DFT results

At the r2SCAN+rVV10 level, HgNpCl5 (space group P-1) shows a volume of the unit cell of 417.1 Å³ and a number of formula units Z of 2.

At the r2SCAN+U level, perovskite RbCoF3 shows a cell volume of 70.05 Å³, a number of atoms in the cell of 5 and a volume per atom of 14.01 Å³.